Computed values

[r2SCAN+rVV10] Y4GeTe3 [Cmmm]: n(Y 4d) per atom summed over filled states = 2.1, n(Ge 4s) per atom summed over filled states = 1.4, normalized first moment of the occupied Ge 4s projected density of states about EF = -8.58 eV, n(Ge 4p) per atom summed over filled states = 3.3, normalized first moment of the occupied Ge 4p projected density of states about EF = -2.13 eV, n(Te 5s) per atom summed over filled states = 1.6
[hybrid DFT (HSE06)] InSnSb [P3m1], using the AuSnSb cell parameters: DOS near EF (about ±0.2 eV) = 0.347 states/eV per atom
[HSE06 with spin–orbit coupling] CaNb2O6 (calcium metaniobate) [C2/m], holes: S at carrier concentration 1e+18 cm⁻³ and T = 900 K = 846 uV/K, S at carrier concentration 1e+19 cm⁻³ and T = 900 K = 648 uV/K, S at carrier concentration 1e+20 cm⁻³ and T = 900 K = 450 uV/K, S at carrier concentration 1e+21 cm⁻³ and T = 900 K = 260 uV/K
[r2SCAN with spin–orbit coupling] TaCo2Rh [P4/mmm]: orbital moment of Co for c-axis magnetisation = 0.055 μB, orbital contribution to the Co magnetic moment with spins oriented along the a axis = 0.058 μB, orbital contribution to the Rh magnetic moment with spins oriented along the a axis = -0.005 μB
[PET-OMat-S (machine-learned potential)] TiIrCo4 [F-43m], Fe_Co, 1 out of 16: energy of substitution = -0.08 eV
[TM] Sr2AgP [R-3m]: CBM effective mass = 0.25 m_0
[r2SCAN with spin–orbit coupling] Na3LiZr2O6 [C2/m]: VB spin splitting = 0.00 meV, α (VB spin splitting) = 0.00 eV Å, conduction band spin-splitting energy = 0.00 meV, conduction-band spin-splitting coefficient α = 0.00 eV Å
[DFT (PBEsol)] Cu3Sn [P6_3/mmc], (11-20) in-plane biaxial strain of +3%, no out-of-plane cell relaxation: lowest Γ-point phonon frequency excluding acoustic modes (imaginary reported as negative) = 80.75 cm-1
[r2SCAN, against HSE06's band edges] Ba4Ti3O10 [Fmm2], Zn_i (remark: with a trapped carrier that spread in a larger cell): position of the defect's donor level below E_CBM = 0.34 eV, depth ΔE of the deepest defect level from the closer of Ec and Ev = 0.37 eV
[DFT (r2SCAN)] Zr3ScAu4 [I4mm]: volume = 19.9 Å3/atom
[DFT (PBEsol)] Hf4GaC2Se [P-6m2] (remark: without LO-TO splitting): highest optical phonon frequency at Γ = 602 cm-1
[hybrid DFT (HSE06)] Nb3SeI6Br [P3m1]: calculated minimum direct band gap = 1.19 eV, calculated band gap with SOC = 1.11 eV, calculated lowest direct bandgap including spin-orbit interaction = 1.11 eV